First-principles data

r²SCAN+U, by a search for non-collinear orders run on CdMn3O4 [No. 215] finished: total magnetic moment allowing for noncollinear order = 0.00 μB per formula unit
r²SCAN+U, by a search for non-collinear orders run on MnFe6In4TiO18 [No. 18] finished: total magnetic moment allowing for noncollinear order = 2.71 μB per formula unit